DFT results

1. cobalt monosilicide (CoSi) (space group Pnma): optB88-vdW unit cell volume (Z = 4) 94.15 Å³
2. CdO$_5$Ti$_2$ (space group Cmcm): r2SCAN unit cell volume 397.8 Å³, number of atoms in the cell 32
3. TaTe$_8$V$_2$W (space group Imm2): rVV10 unit cell volume (24 atoms) 645.3 Å³, volume per atom 26.89 Å³
4. zinc-blende cadmium sulphide (space group F$\bar{4}$3m): PBEsol+D3(BJ) unit cell volume 195.0 Å³, number of formula units Z 4
5. silicon monosulfide (SiS) (space group Pnma): vdW-DF-cx unit cell volume 147.3 Å³, number of formula units Z 4
6. CuMo$_5$NbPt (space group Pmm2): PET-MAD-S 1.6 (machine-learned potential) unit cell volume (8 atoms) 122.6 Å³
7. GaMgZn (space group P6$_3$/mmc): HSE06 unit cell volume 108.1 Å³, number of atoms in the cell 6, volume per atom 18.01 Å³
8. SrBi2InO6 (space group R3): r2SCAN unit cell volume (hexagonal axes, 30 atoms) 465.3 Å³, volume per atom 15.51 Å³
9. indium arsenide (InAs): GFN1-xTB (tight binding) unit cell volume (Z = 4) 225.2 Å³, volume per atom 28.16 Å³
10. half-Heusler MnPtSb: PBE unit cell volume 242.0 Å³, number of formula units Z 4
11. NbNiO$_4$ (space group I4$_1$md): r2SCAN unit cell volume 254.9 Å³, number of atoms in the cell 24
12. HgCd2Se3 (space group Cc): PBEsol unit cell volume 680.8 Å³, number of formula units Z 4, volume per atom 28.36 Å³
13. AlIn$_2$PSb$_2$ (space group Cm): HSE06 unit cell volume 355.7 Å³, number of atoms in the cell 12
14. Br$_6$KNiRu (space group P312): r2SCAN+U+rVV10 unit cell volume (Z = 1) 265.1 Å³
15. Ga4AlAs3Sb2 (space group R3m): PET-MAD-S 1.6 (machine-learned potential) unit cell volume (hexagonal axes) 756.4 Å³, number of atoms in the cell 30
16. Zr3Co2Zn (space group P4/mmm): r2SCAN unit cell volume 103.0 Å³, number of atoms in the cell 6
17. lithium tetrafluoroborate (LiBF$_4$) (space group P$\bar{4}$3m): PBE unit cell volume 62.20 Å³, number of atoms in the cell 6
18. Al$_3$As$_6$Ga$_4$N (space group R3m): PBEsol unit cell volume (hexagonal axes, Z = 3) 889.5 Å³
19. AuCaLi (space group Imm2): HSE06 unit cell volume 269.6 Å³, number of atoms in the cell 12
20. ordered Zr$_{0.5}$Ti$_{0.5}$S$_2$ (space group I$\bar{4}$): PBEsol unit cell volume 314.4 Å³, number of atoms in the cell 12
21. InTi (space group P4/mmm): PBEsol unit cell volume (Z = 1) 36.77 Å³
22. AgBiCl$_2$S (space group Cmcm): LDA unit cell volume (20 atoms) 449.9 Å³, volume per atom 22.50 Å³
23. hcp Re (space group P63/mmc): revPBE unit cell volume 30.12 Å³, number of atoms in the cell 2
24. B$_3$Ca$_4$NaO$_9$ (space group Ama2): r2SCAN unit cell volume (68 atoms) 772.5 Å³, volume per atom 11.36 Å³
25. AlC$_4$NSi$_4$ (space group Pmc2$_1$): r2SCAN unit cell volume 414.4 Å³, number of atoms in the cell 40
26. GdPdBi (space group F-43m): r2SCAN unit cell volume 304.7 Å³, number of atoms in the cell 12, volume per atom 25.39 Å³
27. vulcanite copper monotelluride (space group Pmmn): LDA unit cell volume 88.22 Å³, number of formula units Z 2
28. Sr2TiIrO6 (space group C2/m): MACE-MPA-0 (machine-learned potential) unit cell volume (20 atoms) 250.4 Å³, volume per atom 12.52 Å³
29. Ge$_2$O$_6$TiZr (space group Pmm2): r2SCAN unit cell volume 132.9 Å³, number of formula units Z 1
30. B1 aluminum nitride: CHGNet 0.3.0 (machine-learned potential) unit cell volume 67.18 Å³, number of formula units Z 4
31. Al$_4$GaSb$_5$ (space group I$\bar{4}$m2): PBEsol unit cell volume 581.2 Å³, number of formula units Z 2, volume per atom 29.06 Å³
32. O$_{12}$Pt$_2$W$_3$ (space group Cmm2): r2SCAN unit cell volume 409.4 Å³, number of formula units Z 2, volume per atom 12.04 Å³